## MgCd4SSe4 (Imm2)
PET-OMAD-S (machine-learned potential) results
lowest optical phonon at the zone centre (negative if imaginary): 34.20 cm⁻¹
mean lattice thermal conductivity at 300 K: 5.032 W/(m K)
mean lattice thermal conductivity at 300 K with a single isotope of each element: 5.112 W/(m K)

## CrGaMg2N4 (No. 31)
r²SCAN results
mean Bader charge (Mg): 1.70 e
mean Bader charge (Ga): 1.62 e
mean Bader charge (Cr): 1.81 e
mean Bader charge (N): -1.71 e

## tetragonal Ga2AsP (100) [zincblende (110)]/tetragonal AgAuF4 (110) interface
r2SCAN+rVV10 results
work of separation: 0.87 J/m²
shortest distance across: 2.04 Å
interface dipole: 0.23 eV

## α-aluminium oxide, vacancy-carbon pair (V_Al–C_Al)
HSE06 results
transition level above valence band (+3/+2): 0.22 eV
transition level below conduction band (+3/+2): 7.89 eV
transition level above valence band (+2/+1): 0.75 eV
transition level below conduction band (+2/+1): 7.35 eV
transition level above valence band (+1/0): 1.10 eV
transition level below conduction band (+1/0): 7.00 eV

## Sc2RuIn (P4/mmm)
r²SCAN results
energy of formation: -0.66 eV/atom

## ZrHfGe2As2 (No. 99)
r²SCAN results
volume: 18.7 Å³/atom

## AuNbZr2 (No. 123)
r²SCAN results
shear modulus: 38.0 GPa
Young's modulus: 104 GPa
Poisson ratio: 0.37
density: 9.82 g/cm³
hydrostatic bulk modulus: 132 GPa
universal anisotropy index: 1.3

## IrV2C (No. 160)
r²SCAN results
bulk modulus: 291 GPa

## GaHf3C (No. 63)
r²SCAN results
states at Fermi level with spin-orbit coupling: 0.47 per eV per atom

## europium vanadate, (001) surface slab, thickness ≈ 11 Å, S substituted for the outermost O
HSE06 results
remark: doubtful: the run may have ended in a false, metastable or unconverged electronic or spin state
density of states within about 0.2 eV of the Fermi level: 0.319 states/eV per atom
spin polarisation near the Fermi level: 88.02 %
largest spin moment on one atom: 6.485 μB

## K2MgSnTe4 (I-42m)
SOGGA results
lowest optical phonon at the zone centre (negative if imaginary): 45.57 cm⁻¹

## HgK2F4 (No. 43)
r²SCAN results
energy above hull: 27 meV/atom
cohesive energy: 3.19 eV/atom
density: 5.31 g/cm³
formation energy with spin-orbit coupling: -2.375 eV/atom

## AuFeSc2C (No. 123), under an applied pressure of 4 GPa
GGA-PBEsol results
remark: without LO-TO splitting
top optical phonon: 869 cm-1

## trichromium silicide (No. 223)
optB86b-vdW results
energy of formation: -0.34 eV/atom
lab value: formation enthalpy -30 kcal/mol (298 K)

## ScBiTe3 (No. 160)
Boltzmann equation in r2SCAN+rVV10 results
share of the lattice thermal conductivity that is tunnelling between modes at 300 K by the Boltzmann equation in r2SCAN: 2.16 %
lattice thermal conductivity in its worst direction at 300 K by the Boltzmann equation in r2SCAN: 0.98 W/(m K)
mean width of the phonons, as a share of their frequency, at 300 K by the Boltzmann equation in r2SCAN: 1.79 %
mean lattice thermal conductivity in r2SCAN with dispersion forces at 300 K: 2.3 W/(m K)

## AlIn2Sb3 (No. 119)
HSEsol results
remark: without LO-TO splitting
top optical phonon: 318 cm-1

## PdInTaO6 (P42nm), at 300 K
r²SCAN results
cubic forces at classical thermal displacements percent of harmonic: 14
four phonon percent of heat carrying phonons scattering: 4
tunnelling percent of conductivity: 2

## HgGeSe (P3m1), (11-20) surface, 9.8 Å film
WC results
surface ionization energy: 4.57 eV

## Y8CN3S3 (No. 166)
r²SCAN results
electrons outside the atoms per formula unit: 0.27

## Cu2CdGeTe4 (I-42m), Ca substituting for Cu, 1 in 8
r²SCAN results
lattice constant a: 6.265 Å
lattice constant c: 12.22 Å
mean distance from the doped site to its 4 nearest neighbours: 2.980 Å
change in volume per atom: 4.575 %

## Cu3AsS4 (No. 215), uniaxial strain ε = -1% along [110]
LAK results
density of states within about 0.2 eV of the Fermi level: 0.254 states/eV per atom

## YBaBS4 (No. 11)
r²SCAN results
volume: 22.2 Å³/atom

## PbNi4Ca4 (No. 12)
MACE-MPA-0 (machine-learned potential) results
shear modulus (Hill average): 24.19 GPa
Young's modulus (Hill average): 61.52 GPa
Poisson's ratio (Hill average): 0.272
longitudinal speed of sound in a polycrystal: 3.932 km/s
transverse speed of sound in a polycrystal: 2.201 km/s
elastic Debye temperature: 259.3 K

## MoBa2N3 (No. 64)
r²SCAN results
resistivity times mean free path along worst axis: 103 ×10⁻¹⁶ Ω m²